Crystal, Space group, Theory, Result
EuCuAs, P-62m, SevenNet-0 (machine-learned potential), unit cell volume (Z = 3) 182.3 Å³
NbRuPd, "P63/mmc, hexagonal", vdW-DF-cx, cell volume (6 atoms) 91.62 Å³; volume per atom 15.27 Å³
Li2SiTeO6, "R3, rhombohedral", r2SCAN, cell volume (hexagonal axes) 295.2 Å³; number of formula units Z 3; volume per atom 9.840 Å³
zincblende chromium antimonide, -, PET-OMat-S (machine-learned potential), volume of the conventional unit cell (Z = 4) 230.1 Å³
aluminum monoxycarbide, "Pmc21, orthorhombic", r2SCAN, unit cell volume 88.64 Å³; number of formula units Z 2
AuSn4Sb, "R-3m, rhombohedral", PBEsol, "volume of the conventional unit cell (hexagonal axes, 18 atoms) 491.8 Å³"
Al8GaSi, "P1, triclinic", PBEsol, unit cell volume 159.8 Å³; number of atoms in the cell 10
Na2MgSn, "P63/mmc, hexagonal", MACE-MPA-0 (machine-learned potential), unit cell volume (Z = 2) 220.5 Å³